Computed values

According to r2SCAN+rVV10, cubic strontium tin sulfide (SrSn₃S₄) [Pm3̄m, No. 221] has a volume of the conventional unit cell of 199.8 Å³, a number of atoms in the cell of 8 and a volume per atom of 24.98 Å³.
At the PBEsol level, tetragonal Mg-Y-Zn-Hg compound MgYZn₂Hg [I4̄m2, No. 119] shows a volume of the conventional unit cell of 198.7 Å³ and a number of atoms in the cell of 10.